## Y2MnOs3 (space group P63/mmc, hexagonal)
DFT-r2SCAN results
shear modulus: 48 GPa
Young's modulus: 132 GPa

## Al2GeSe (space group I-42d, tetragonal), N-for-Se substitution
r2SCAN with HSE06 band edges results
transition level above valence band (0/-1): 0.05 eV
transition level below conduction band (0/-1): 1.76 eV

## Zn4Te3Se (space group R3m)
HISS results
calculated band gap by HISS: 1.94 eV
calculated excess of the least direct gap over the band gap by HISS: 0.00 eV

## La2MgSn9 (space group P4/mmm, tetragonal)
DFT-r2SCAN results
resistivity times mean free path along worst axis: 14.2 ×10⁻¹⁶ Ω m²

## Y6Ni2Pd (space group Immm)
DFT-r2SCAN results
mean Bader charge (Y): 1.09 e
mean Bader charge (Ni): -1.94 e
mean Bader charge (Pd): -2.65 e

## AgGeO(AsO4) (space group C2/c), at 600 K
DFT-r2SCAN results
lattice thermal conductivity (a): 2.0 W/(m K)
lattice thermal conductivity (b): 1.8 W/(m K)
lattice thermal conductivity (c): 2.1 W/(m K)

## Sc2O2Se (space group P-3m1, trigonal), -3% uniaxial strain along [0001]
rVV10 results
lowest optical phonon at the zone centre (negative if imaginary): 153.2 cm⁻¹

## Y2PdSn4 (space group Amm2, orthorhombic)
DFT-r2SCAN results
plasma frequency: 3.78 eV
rms Fermi velocity: 6.65 ×10⁵ m/s
resistivity times mean free path: 25.0 ×10⁻¹⁶ Ω m²
lowest plasma frequency: 2.44 eV
highest plasma frequency: 4.32 eV
resistivity times mean free path along best axis: 20.2 ×10⁻¹⁶ Ω m²